First-principles data

BeAg2SiTe4 (I-4) / r2SCAN with spin–orbit coupling / carrier concentration n = p in the undoped material at 600 K 6.9e+14 per cm³ / carrier concentration n = p in the undoped material at 900 K 6.3e+16 per cm³
InScSe3 (Cmc2_1) / r2SCAN with spin–orbit coupling (remark: The undoped crystal's own electrons and holes change the coefficient by 10 μV/K or more up to 10¹⁹ per cm³ at 900 K, and the second set's often at heavier doping and lower temperature too. Those values hang on the gap, and on giving electrons and holes the same relaxation time. r2SCAN usually makes a gap too narrow. HSE06 gives these bands a gap of 1.29 eV) / carrier concentration n = p in the undoped material at 600 K 2.4e+16 per cm³ / carrier concentration n = p in the undoped material at 900 K 7.1e+17 per cm³
Sr5As4 (Cmce) / r2SCAN with spin–orbit coupling (remark: The undoped crystal's own electrons and holes change the coefficient by 10 μV/K or more up to 10¹⁸ per cm³ at 600 K and up to 10¹⁹ at 900 K, and the second set's often at heavier doping and lower temperature too. Those values hang on the gap, and on giving electrons and holes the same relaxation time. r2SCAN usually makes a gap too narrow. HSE06 gives these bands a gap of 1.03 eV) / carrier concentration n = p in the undoped material at 600 K 3.8e+17 per cm³ / carrier concentration n = p in the undoped material at 900 K 6.1e+18 per cm³
HfScCuS4 (Imma) / HSE06 with spin–orbit coupling / carrier concentration n = p in the undoped material at 600 K 5.4e+15 per cm³ / carrier concentration n = p in the undoped material at 900 K 2.1e+17 per cm³